Ba5Bi5O13 (C2) | r2SCAN | CBM effective mass 0.87 m₀
cubic Sc2InS4 (No. 227) | r2SCAN | maximum phonon wavenumber 335 cm-1 | ⟨ω_ph⟩ 201 cm-1 | equivalent Debye temperature for the first phonon frequency moment 387 K | widest phononic band gap 7 cm-1 | zero-point vibrational energy 37.5 meV atom⁻¹ | mass-specific isochoric heat capacity at 298 K 0.480 J g⁻¹ K⁻¹
monoclinic Rh4As4Te3S (No. 8) | r2SCAN | D(E) averaged from about 0.4 eV below to about 0.4 eV above E_F 0.121 states/eV per atom
tetragonal Rb2GaAlO4 (No. 82) | PBEsol | CBM effective mass 0.37 m₀
2H-WS2 (P63/mmc), Nb on W's site next to a vacancy of W | HSE06 (remark: shallow levels aren't counted) | highest charge state in which the defect is stable -1 e
hexagonal Y3PdPt2In3 (No. 189) | r2SCAN | bulk modulus B_0 105 GPa
rhombohedral PbPuCl6 (No. 148) | r2SCAN+rVV10 | CBM effective mass 31.00 m₀
monoclinic CsMn(SCN)3 (No. 14) | r2SCAN | shear modulus 6.1 GPa | elastic modulus 15.9 GPa | ν 0.30 | crystallographic density D_x 2.42 g cm⁻³ | bulk modulus (K) 12.9 GPa | Ranganathan–Ostoja-Starzewski anisotropy index 1.9